DFT results

Q: What does rev-vdW-DF2 give for TiSeTe in P21/m (on the lattice of HfSeTe)?
A: The density of states within about 0.2 eV of the Fermi level is 0.485 states/eV per atom.